First-principles data

VSe (space group R-3m, No. 166)
functional: r2SCAN+rVV10
maximum on-site magnetic moment: 2.43 μ_B
magnetization: 0.00 T
energy of the lowest non-ferromagnetic order relative to the ferromagnetic state: -217 meV per magnetic atom

ZrCoSi (space group Pnma)
functional: r²SCAN
remark: the magnetic order is undecided
maximum on-site magnetic moment: 0.84 μ_B
magnetization: 0.21 T
absolute spin polarisation at the Fermi level: 15 %
energy of the lowest non-ferromagnetic order relative to the ferromagnetic state: 1 meV per magnetic atom

Fe4RhGa2 (space group R-3m)
functional: r²SCAN
maximum on-site magnetic moment: 2.76 μ_B
magnetization: 0.00 T
absolute spin polarisation at the Fermi level: 0.00 %
energy of the lowest non-ferromagnetic order relative to the ferromagnetic state: -25 meV per magnetic atom

ScMo2O6 (space group P2_1/c, No. 14)
functional: HSE
maximum on-site magnetic moment: 0.48 μ_B
magnetization: 0.00 T
energy of the lowest non-ferromagnetic order relative to the ferromagnetic state: -9 meV per magnetic atom